Simulation summary

Cs₂KVF₆ (space group No. 166) / r²SCAN+U / electron density of states mass: 16 m_e / effective density of conduction states at 300 K: 1.7e+21 per cm³ / distance to the next conduction band of its spin: 2.13 eV / distance to the conduction bottom of the other spin: 1.22 eV / hole density of states mass: 26 m_e / effective density of valence states at 300 K: 3.4e+21 per cm³
C₃₀H₁₈F₄ (space group No. 2) / r²SCAN+rVV10 / electron density of states mass: 3.4 m_e / effective density of conduction states at 300 K: 1.6e+20 per cm³ / distance to the next conduction band: 0.72 eV / hole mass: 7.9 m_e / hole density of states mass: 6.0 m_e / effective density of valence states at 300 K: 3.7e+20 per cm³
Fr₂NaPbF₆ (space group No. 225) / r²SCAN / electron density of states mass: 2.4 m_e / effective density of conduction states at 300 K: 9.3e+19 per cm³ / hole mass: 6.6 m_e / hole density of states mass: 6.3 m_e / effective density of valence states at 300 K: 4e+20 per cm³ / distance to the next valence band of its spin: 2.64 eV
Rb₂NaInO₃ (space group No. 67) / r²SCAN / electron density of states mass: 0.35 m_e / effective density of conduction states at 300 K: 5.2e+18 per cm³ / distance to the next conduction band: 2.61 eV / hole mass: 4.5 m_e / hole density of states mass: 6.4 m_e / effective density of valence states at 300 K: 4.1e+20 per cm³
CeZrV₂O₆ (space group No. 146) / r²SCAN+U / electron density of states mass: 34 m_e / effective density of conduction states at 300 K: 4.9e+21 per cm³ / distance to the next conduction band of its spin: 0.90 eV / hole density of states mass: 34 m_e / effective density of valence states at 300 K: 5e+21 per cm³ / distance to the next valence band of its spin: 0.30 eV
Fr₂YCuCl₆ (space group No. 225) / r²SCAN+rVV10 / electron density of states mass: 6.1 m_e / effective density of conduction states at 300 K: 3.8e+20 per cm³ / distance to the next conduction band: 0.00 eV / hole mass: 3.0 m_e / hole density of states mass: 15 m_e / effective density of valence states at 300 K: 1.5e+21 per cm³
TlCO₃ (space group No. 148) / r²SCAN / electron density of states mass: 0.85 m_e / effective density of conduction states at 300 K: 2e+19 per cm³ / distance to the next conduction band: 3.21 eV / hole mass: 3.0 m_e / hole density of states mass: 8.4 m_e / effective density of valence states at 300 K: 6.1e+20 per cm³
C10H14NO5P (space group P21) / r²SCAN+rVV10 / electron density of states mass: 1.7 m_e / effective density of conduction states at 300 K: 5.4e+19 per cm³ / distance to the next conduction band: 0.51 eV / hole mass: 1.7 m_e / hole density of states mass: 2.6 m_e / effective density of valence states at 300 K: 1.1e+20 per cm³
MgZn₂Br₆ (space group No. 15) / r²SCAN+rVV10 / electron density of states mass: 0.32 m_e / effective density of conduction states at 300 K: 4.6e+18 per cm³ / distance to the next conduction band: 1.04 eV / hole mass: 1.8 m_e / hole density of states mass: 3.4 m_e / effective density of valence states at 300 K: 1.6e+20 per cm³
CsRbTcF₆ (space group No. 163) / r²SCAN / electron density of states mass: 21 m_e / effective density of conduction states at 300 K: 2.4e+21 per cm³ / distance to the next conduction band of its spin: 0.00 eV / distance to the conduction bottom of the other spin: 1.38 eV / hole density of states mass: 21 m_e / effective density of valence states at 300 K: 2.3e+21 per cm³
GaZrSbO₆ (space group No. 102) / r²SCAN / electron density of states mass: 0.47 m_e / effective density of conduction states at 300 K: 8e+18 per cm³ / distance to the next conduction band: 0.02 eV / hole mass: 1.8 m_e / hole density of states mass: 1.8 m_e / effective density of valence states at 300 K: 5.9e+19 per cm³
YbTiSbO₆ (space group No. 149) / r²SCAN / electron density of states mass: 9.2 m_e / effective density of conduction states at 300 K: 7e+20 per cm³ / distance to the next conduction band of its spin: 2.26 eV / distance to the conduction bottom of the other spin: 2.26 eV / hole mass: 9.7 m_e / hole density of states mass: 8.3 m_e